First-principles data

r²SCAN+D4 run on A15 Nb3Ge in Pm-3n finished: total spin moment = 0.51 μB per formula unit
PBEsol run on MnFeIn in No. 62 (remark: another spin order may be lower) finished: total spin moment = 5.46 μB per formula unit